crystal & symmetry & theory & heat capacity C$_v$ at 50 K [J/(mol K)] & heat capacity C$_v$ at 100 K [J/(mol K)] & heat capacity C$_v$ at 200 K [J/(mol K)] & heat capacity C$_v$ at 298 K [J/(mol K)] & heat capacity C$_v$ at 600 K [J/(mol K)] & heat capacity C$_v$ at 1000 K [J/(mol K)] \\
\hline
BaIn$_2$P$_4$O$_{14}$ & No. 15 & r2SCAN meta-GGA & 69 & 155 & 271 & 342 & 452 & 494 \\
Ru$_2$CaO$_6$ & No. 62 & r2SCAN meta-GGA & 15.3 & 59.4 & 132.3 & 171.0 & 207.9 & 217.8 \\